compound; space group; theory; remark; result
Fe2Pt3Ni2; I4mm; EAM (force field); doubtful: it relaxed to a cell whose proportions differ from the given one's by over 8%; "conventional cell volume 172.7 Å³; number of atoms in the cell 14"
HfTaCN; R3m; PET-OMat-S (machine-learned potential); -; conventional cell volume (hexagonal axes, Z = 3) 138.3 Å³
Pb4SnS4Se; R3m; LDA; -; "conventional cell volume (hexagonal axes) 754.3 Å³; number of formula units Z 3; volume per atom 25.14 Å³"
Si4Ge3C; P-43m; PBEsol; -; "conventional cell volume 143.4 Å³; number of atoms in the cell 8"
CoMnSe3; C2/m; r²SCAN+rVV10; -; "conventional cell volume (Z = 4) 369.8 Å³; volume per atom 18.49 Å³"
Bi2S2Te; I41md; r²SCAN+D3(BJ); -; "conventional cell volume 651.4 Å³; number of atoms in the cell 20"
LiZn2InO4; I-42m; PET-MAD-S 1.6 (machine-learned potential); -; "conventional cell volume (Z = 2) 196.6 Å³; volume per atom 12.29 Å³"
AuIn2; Fm-3m; SevenNet-0 (machine-learned potential); -; "conventional cell volume 299.4 Å³; number of formula units Z 4"
PdCo3GeSi3; R3; PET-MAD-S 1.6 (machine-learned potential); -; "conventional cell volume (hexagonal axes) 282.3 Å³; number of atoms in the cell 24"
Hf2ZrTiO8; P-42m; MACE-MPA-0+D3(BJ) (machine-learned potential); -; "conventional cell volume 130.3 Å³; number of atoms in the cell 12; volume per atom 10.86 Å³"
MgSc2B6; P6/mmm; r2SCAN; -; "conventional cell volume 89.00 Å³; number of atoms in the cell 9"
In4Al2PAs5; P3m1; HSE06; -; "conventional cell volume 313.0 Å³; number of atoms in the cell 12"
PtTe2; P-3m1; HSE12+SOC; -; conventional cell volume (3 atoms) 77.34 Å³
Hf3SSe3Te2; P3m1; LDA; -; conventional cell volume (Z = 1) 218.9 Å³
Y3Pd4Ga2; C2/m; r2SCAN; -; "conventional cell volume 358.7 Å³; number of formula units Z 2"
InGaS3; R3c; PBEsol; -; conventional cell volume (hexagonal axes, 30 atoms) 597.0 Å³